Cd2CuInS4 in I-42m; GGA-PBEsol; volume of the conventional unit cell (Z = 2): 362.4 Å³; volume per atom: 22.65 Å³
Rb2CaSnBr6 in P4/mmm; PET-OMat-S (machine-learned potential); volume of the conventional unit cell: 393.7 Å³; number of formula units Z: 1; volume per atom: 39.37 Å³
ordered Cd0.75Hg0.25Se in I-42m; DFT-LDA; volume of the conventional unit cell: 442.9 Å³; number of atoms in the cell: 16
Au2AgAl in P4/mmm; GGA-PBEsol; volume of the conventional unit cell: 65.19 Å³; number of formula units Z: 1; volume per atom: 16.30 Å³